First-principles data

PbHf0.25Ti0.75O3/Y0.5Bi0.5ScO3, coherently strained to (001)-oriented SrTiO3
functional: a dielectric-dependent hybrid + spin-orbit coupling
band offset VBM(PbHf0.25Ti0.75O3) − VBM(Y0.5Bi0.5ScO3): 0.000235 eV
computed band gap Eg of PbHf0.25Ti0.75O3: 2.45 eV
computed band gap Eg of Y0.5Bi0.5ScO3: 4.16 eV

Al0.3125Ga0.6875N/Al0.4375Ga0.5625N, coherently strained to (0001)-oriented GaN
functional: HSE06 + spin-orbit coupling
remark: this method failed a lab check: barrier for holes
band offset VBM(Al0.3125Ga0.6875N) − VBM(Al0.4375Ga0.5625N): 0.0407 eV

β-Al1.25Ga0.75O3/β-Al1.25In0.25Ga0.5O3, coherently strained to (010)-oriented β-Al0.5Ga1.5O3
functional: a dielectric-dependent hybrid + spin-orbit coupling
remark: this method failed a lab check: barrier for holes
band offset VBM(β-Al1.25Ga0.75O3) − VBM(β-Al1.25In0.25Ga0.5O3): 0.0716 eV

Ba0.5Pb0.5Zr0.25Ti0.75O3/K0.5Ag0.5SbO3, coherently strained to (001)-oriented SrTiO3
functional: a dielectric-dependent hybrid + spin-orbit coupling
band offset VBM(Ba0.5Pb0.5Zr0.25Ti0.75O3) − VBM(K0.5Ag0.5SbO3): 0.352 eV
computed band gap Eg of Ba0.5Pb0.5Zr0.25Ti0.75O3: 2.550 eV
computed band gap Eg of K0.5Ag0.5SbO3: 1.165 eV